{"compound": "Ga2CdZr", "space_group": "P4/mmm, #123", "method": "SevenNet-l3i5 (machine-learned potential)", "G_VRH [GPa]": 19.80, "Young's modulus (Voigt–Reuss–Hill average) [GPa]": 55.46, "single-crystal elastic constant C11 [GPa]": 111.8, "single-crystal elastic constant C12 [GPa]": 81.61, "single-crystal elastic constant C13 [GPa]": 78.79, "single-crystal elastic constant C33 [GPa]": 138.2}
{"compound": "GaMg2LaGe", "space_group": "I4mm, #107", "method": "r2SCAN", "Fermi-level density of states [per eV per atom]": 0.39}
{"compound": "Co2PaOsO8", "space_group": "Cmmm", "method": "r²SCAN+U shifted to the HSE06 gap", "n_∞": 2.91, "high-frequency dielectric constant": 8.46, "589 nm refractive index": 3.72, "birefringence in the long-wavelength limit": 0.600, "589 nm birefringence": 2.047, "direct-transition absorption onset at α = 1 × 10⁴ cm⁻¹ [eV]": 1.39}
{"compound": "OsRuTiO6", "space_group": "P4_2nm, #102", "method": "r²SCAN+U", "mean atomic volume [Å3/atom]": 10.7}
{"compound": "SnPtPr", "space_group": "P-62m, #189", "method": "r2SCAN", "formation energy per atom [eV/atom]": -1.12}
{"compound": "2H-NbSe2", "space_group": "P63/mmc", "method": "r²SCAN+D3(BJ)", "polycrystalline Poisson's ratio ν (Hill average)": 0.287}
{"compound": "Rh2SrAs2", "space_group": "P2_1/c, #14", "system": "(001) surface plane, 16.7 Å film", "method": "N12", "density of states N(E) averaged over approximately E_F ± 0.2 eV [states/eV per atom]": 0.402}
{"compound": "Ni19Gd3B10", "space_group": "C2/m, #12", "method": "r2SCAN", "mean atomic volume [Å3/atom]": 10.2}
{"compound": "AlPt3", "space_group": "I4/mcm, #140", "method": "r2SCAN", "density of states N(E) averaged over approximately E_F ± 0.4 eV [states/eV per atom]": 0.488}
{"compound": "Rh5Mg6", "space_group": "Immm, #71", "method": "r2SCAN", "mass per unit volume [g cm⁻³]": 6.24, "E_compound − E_competing phases [meV/atom]": 48, "cohesive energy (E_coh) [eV/atom]": 3.82, "electronic density of states at the Fermi level N(E_F) [per eV per atom]": 0.46}
{"compound": "Sr3FeRuO8", "space_group": "R3m", "method": "PBEsol", "density of states N(E) averaged over approximately E_F ± 0.4 eV [states/eV per atom]": 0.610, "spin polarisation in the vicinity of the Fermi level [%]": -19.66, "largest atomic spin magnetic moment [Bohr magnetons]": 0.500}
{"compound": "stannite-type SnZnCu2Se4", "system": "Vac_Zn", "method": "r²SCAN with HSE06 band edges", "remark": "further charges may be stable", "unpaired electron number in the q = -1 state": 1, "unpaired electron number in the q = -2 state": 0.00}
{"compound": "alpha-NdB3O6", "system": "at 600 K", "method": "r2SCAN", "median speed of heat-carrying phonons along the highest-κ direction [km/s]": 3.1, "median relaxation time of heat-carrying phonons along the highest-κ direction [ps]": 0.60}
{"compound": "TiRh2CoO6", "space_group": "R3, #146", "method": "r²SCAN+U and HSE06", "remark": "signs depend on the cell's orientation", "e11 component of the piezoelectric stress tensor [C m⁻²]": 0.33, "e14 component of the piezoelectric stress tensor [C m⁻²]": 0.18, "e15 component of the piezoelectric stress tensor [C m⁻²]": -1.09, "e22 component of the piezoelectric stress tensor [C m⁻²]": 0.01, "e31 component of the piezoelectric stress tensor [C m⁻²]": -0.83, "e33 component of the piezoelectric stress tensor [C m⁻²]": -0.31}
{"compound": "CuPtHf", "space_group": "I4mm, #107", "method": "r2SCAN", "single-crystal elastic constant C11 [GPa]": 229, "single-crystal elastic constant C12 [GPa]": 164, "single-crystal elastic constant C13 [GPa]": 128, "single-crystal elastic constant C33 [GPa]": 344, "single-crystal elastic constant C44 [GPa]": 65.9, "single-crystal elastic constant C66 [GPa]": 122}
{"compound": "C11H12ClFN2O2", "space_group": "P-1, #2", "method": "r²SCAN+rVV10", "Pugh's ratio B/G": 2.07, "longitudinal sound velocity [km/s]": 3.78, "speed of sound (transverse waves) [km/s]": 2.05, "mean acoustic wave velocity [km/s]": 2.28, "Debye temp. [K]": 323, "κ_ph,min [W m⁻¹ K⁻¹]": 0.99}
{"compound": "Al5In2As7", "space_group": "I-4m2, #119", "method": "r2SCAN", "conduction-band effective mass [mₑ]": 0.17}
{"compound": "Au2AgBa", "space_group": "R-3m, #166", "method": "r2SCAN", "lightness (L*)": 77, "color coordinate a*": 3, "colour coordinate b*": 13, "chroma C*": 13}
{"compound": "Cd2Pd4Mg3", "space_group": "P-3m1, #164", "system": "on the lattice of Mg3Pd4In2", "method": "vdW-DF-cx", "density of states N(E) averaged over approximately E_F ± 0.2 eV [states/eV per atom]": 0.355}
{"compound": "RuMgAs", "space_group": "P-62m, #189", "method": "r2SCAN", "ruthenium 4d occupation number per atom": 7.6, "centroid of the occupied Ru 4d PDOS (E_F = 0) [eV]": -2.30, "arsenic 4s occupation number per atom": 1.6, "centroid of the occupied As 4s PDOS (E_F = 0) [eV]": -12.21, "arsenic 4p occupation number per atom": 4.0, "centroid of the occupied As 4p PDOS (E_F = 0) [eV]": -4.44}
{"compound": "SrAg9Al2", "space_group": "I41/amd", "method": "r2SCAN", "real part of the dielectric function at 633 nm": -18, "ε_2 at 633 nm": 6.4}
{"compound": "Mg4VO5", "space_group": "I4/m", "system": "start: r²SCAN", "method": "G₀W₀@r²SCAN", "fundamental gap from single-shot GW on top of r²SCAN [eV]": 3.58, "minimum direct quasiparticle gap within a single spin channel (G_0W_0, r²SCAN starting point) [eV]": 3.58, "exchange splitting of the conduction band minimum from G0W0 on top of r2SCAN [eV]": 0.00, "energy separation between the spin-up and spin-down valence band maxima in single-shot GW starting from r2SCAN [eV]": 0.00}
{"compound": "TaTeSe3", "space_group": "Ama2, #40", "method": "PBEsol", "density of states N(E) averaged over approximately E_F ± 0.4 eV [states/eV per atom]": 0.320}
{"compound": "Al2Cd2C", "space_group": "R-3m, #166", "method": "r2SCAN", "magnetic moment [Bohr magnetons per atom]": 0.00}